Sr4O2I3Br (Cm); DFT-LDA; electron effective mass m*: 0.29 m_0
orthorhombic CsClO4 (Pnma), conduction-band electrons; HSE06 with spin–orbit coupling; S (300 K, doping 1e+18 cm⁻³): -410 μV K⁻¹; S (300 K, doping 1e+19 cm⁻³): -218 μV K⁻¹; S (300 K, doping 1e+20 cm⁻³): -71 μV K⁻¹
orthorhombic ordered Ge0.625Si0.375O2 (Cmmm), (1 0 0) surface plane; r2SCAN meta-GGA; surface IP: 8.22 eV
tetragonal Hf3Si2(110)/palmierite-type Ba3P2O8(0001); r²SCAN+rVV10 (remark: this method failed a lab check: work of separation); work of separation (WoS): 0.99 J/m²
beta-Si3N4 (P63/m), In on Si's site; HSE06 hybrid DFT (remark: further charges may be stable); no-phonon line energy for electron trapping by the defect in charge state 0: 5.10 eV; lattice relaxation energy for electron capture by the 0 charge state: 0.86 eV; mean phonon energy of the q → q − 1 electron-capture transition with q = 0: 88 meV; HR factor S, lower limit (e⁻ capture, charge state 0): 9.9; classical energy barrier to non-radiative electron capture by the defect in charge state 0: 5.18 eV; peak photon energy emitted if electron capture by the 0 charge state is radiative: 4.23 eV
tetragonal CdTe (P4_2/mnm); HSE06+D3; calculated E_g: 1.79 eV; vs expt.: CdTe (phase not stated): band gap 1.44 eV (298 K, one of two phases listed, phase not identified)
Ho2CuGe6 (Amm2); r2SCAN meta-GGA; average Bader charge of Ho: 1.55 e; average Bader charge of Cu: -0.40 e; average Bader charge of Ge: -0.45 e
orthorhombic Zn3Y (Pnma); r2SCAN meta-GGA; temperature coefficient of resistance (TCR) at 300 K: 0.35 % per K; resistivity ρ at T = 77 K: 6.6 μΩ-cm; 300 K resistivity of a 8 nm line along the most conductive of the three axes: 45 μΩ-cm; electronic mean free path λ at T = 300 K weighted by contribution to the current: 5.4 nm; transport relaxation time τ_tr (Drude model, 300 K): 9.7 fs; electronic thermal conductivity from the Wiedemann–Franz law at 300 K: 20 W m⁻¹ K⁻¹
monoclinic ZnNi3Si5 (C2/c); r2SCAN meta-GGA; imaginary part of the dielectric constant due to interband transitions at 0.5 eV: 65; imaginary part of the dielectric constant due to interband transitions at 0.75 eV: 33; imaginary part of the dielectric constant due to interband transitions at 1 eV: 16; imaginary part of the dielectric constant due to interband transitions at 1.25 eV: 9.3; imaginary part of the dielectric constant due to interband transitions at 1.5 eV: 7.4; imaginary part of the dielectric constant due to interband transitions at 2 eV: 7.8
GdAg2 (I4/mmm); HSE06 hybrid DFT (remark: in its own antiferromagnetic order); magnetic moment per atom: 0.00 μ_B/atom
C10H12MnN2O8S2 (P21/c); r²SCAN+rVV10; saturation magnetic polarisation J_s: 0.17 T
Sc2ZrTaReOs3 (Pmm2); r2SCAN meta-GGA; magnetic moment per atom: 0.00 μ_B/atom
Im-3m W(100) on P63mc ZnO(10-10); r²SCAN+rVV10; shortest distance across the interface: 2.02 angstrom; interfacial dipole energy: -0.23 eV
tetragonal Al2CO (P-4m2), temperature: 300 K; r2SCAN meta-GGA; phonon thermal conductivity (κ_ph): 51 W m⁻¹ K⁻¹; isotopically pure lattice thermal conductivity: 51 W m⁻¹ K⁻¹; lattice contribution to the thermal conductivity with 100 nm grains: 32 W m⁻¹ K⁻¹; phonon thermal diffusivity D_ph: 20 mm²/s; volumetric heat capacity at constant volume: 2.47 MJ/(m³ K); mode-heat-capacity-weighted average anharmonic linewidth as a percentage of frequency: 0.68
cubic NbIrBa2O6 (Fm-3m), temperature: 300 K; r2SCAN meta-GGA; size of cubic forces relative to harmonic forces in per cent for classical thermal motion: 15; % of heat-carrying phonon scattering from 4ph processes: 4; percentage of κ_lat carried by phonon coherences: 3
crystalline Hf3MoN4 on amorphous ZrO2 with 7 O/nm² between them; r2SCAN meta-GGA (remark: a learned potential made the glass; this method failed its lab check); Φ_m,eff: 4.589 eV
monoclinic RaRb2O2 (P2_1/c); r²SCAN+rVV10; mean atomic volume: 25.9 Å³/atom
tetragonal TiZnCu2Se4 (I-42m); r2SCAN meta-GGA; density: 5.26 g/cc; cohesive energy per atom: 3.72 eV per atom
monoclinic GeCl4 (P2_1/c); r²SCAN+rVV10; energy above the convex hull: 0.0 meV atom⁻¹; cohesive energy per atom: 3.02 eV per atom; density: 2.53 g/cc
monoclinic NpRbCl4 (C2/c); r²SCAN+rVV10; magnetic moment on the neptunium atom: 3.70 μB
monoclinic Bi2Ba2O2S3 (C2/m), -0.75% isotropic strain within the (100) plane; r2SCAN meta-GGA; ε(0): 61.0
triclinic Re3MgLa5O16 (P-1); r2SCAN meta-GGA; VB1–VB2 splitting in the spin channel of the VBM: 0.23 eV
monoclinic K2Na4I5Cl (C2/m), under +2.4% shear between [010] and [001]; DFT (PBEsol); electron effective mass m*: 0.30 m_0
triclinic C16H8N2 (P-1), P = 3 GPa; rVV10 (remark: without LO-TO splitting); highest optical phonon frequency at Γ: 3156 cm⁻¹